Crystal & Space group & Theory & Result \\
\hline
Li4CaSn4Te7 & P21/m & DFT-r2SCAN & unit cell volume (Z = 2) 932.8 Å³ \\
HfRu2Ga & P4/mmm & mBEEF & unit cell volume (4 atoms) 59.21 Å³ \\
Ga$_5$Ir$_4$Li$_9$ & No. 164 & DFT-r2SCAN & unit cell volume 241.0 Å³; number of formula units Z 1 \\
InGaPAs & R3m & PET-OMat-S (machine-learned potential) & unit cell volume (hexagonal axes) 603.0 Å³; number of formula units Z 6 \\
VC & No. 194 & DFT-r2SCAN & unit cell volume (Z = 4) 72.24 Å³ \\
NiCs$_2$Br$_5$ & No. 123 & r2SCAN+rVV10 & unit cell volume 284.0 Å³; number of formula units Z 1; volume per atom 35.50 Å³ \\
Al$_5$Ta$_3$ & No. 47 & DFT-PBE & unit cell volume 131.3 Å³; number of formula units Z 1; volume per atom 16.42 Å³ \\
AlNiBO4 & Pnma, No. 62 & r2SCAN+U & unit cell volume (Z = 4) 240.5 Å³ \\
ScBiO$_4$ & No. 109 & DFT-r2SCAN & unit cell volume (Z = 4) 311.3 Å³ \\
Nb2Sn2S7Se & P3m1 & rev-vdW-DF2 & unit cell volume 253.6 Å³; number of formula units Z 1; volume per atom 21.13 Å³ \\
GeSi2O6 & C222 & r2SCAN+D3(BJ) & unit cell volume (Z = 2) 259.2 Å³ \\
HfAg$_3$LiSe$_4$ & No. 215 & DFT-HSE06 & unit cell volume (9 atoms) 241.6 Å³ \\
L12 Ni3Pt & Pm-3m & DFT-PBEsol & unit cell volume 46.69 Å³; number of formula units Z 1 \\
Sr2OTe & P4/nmm & r2SCAN+rVV10 & unit cell volume 214.4 Å³; number of formula units Z 2 \\
BiSbTe & No. 62 & DFT-r2SCAN & unit cell volume 415.9 Å³; number of atoms in the cell 12; volume per atom 34.66 Å³ \\
Zn$_{11}$CrHf & No. 12 & DFT-r2SCAN & unit cell volume (26 atoms) 382.5 Å³ \\